Simulation summary

Formula, Theory, Remark, Inverse interface capacitance with frozen ions [m²/F], Added equivalent oxide thickness with frozen ions [Å]
tetragonal ZrO2 (001) grown on tetragonal TiAl (110), r2SCAN+rVV10, an idealized interface; this method failed its lab check, -2.7, -0.9
Cmc21 Si2N2O(110) on I4/mmm WSi2(001), r2SCAN+rVV10, an idealized interface; this method failed its lab check, 0.0, 0.0
tetragonal LaOBr (001) grown on cubic Rh (100), r2SCAN+rVV10, an idealized interface; this method failed its lab check, -2.3, -0.8
"Fm-3m HfO2(111), distorted by relaxation, on I41/amd Mo2N(001)", r2SCAN+rVV10, an idealized interface; this method failed its lab check, -0.4, -0.1